Simulation summary

We ran BEEF-vdW on TiFe2In (space group P4/mmm) and found that its net moment is 0.28 μB per atom.

We ran r2SCAN+rVV10 on Eu8(CN)(CN2)3I9 (space group P3m1) and found that its net moment is 2.00 μB per atom.